Calculated properties

| Crystal | Space group | Case | Functional | Result |
|---|---|---|---|---|
| Nb₃Pd | Pm3̄n | - | PET-OMAD-S (machine-learned potential) | shear modulus (VRH average) 68.19 GPa; Hill-averaged Young's modulus 181.3 GPa; elastic tensor component C11 314.1 GPa; elastic tensor component C12 108.4 GPa; elastic tensor component C44 51.49 GPa; maximum zone-centre phonon frequency ω_max of the modelled cell 239.1 cm-1 |
| Li₅O₆Tc | C2/m | calculated at 300 K | r2SCAN meta-GGA | median MFP of heat-carrying phonons 14 nm; median speed of heat-carrying phonons 4.0 km s⁻¹; median relaxation time τ of the heat carriers 3.5 ps |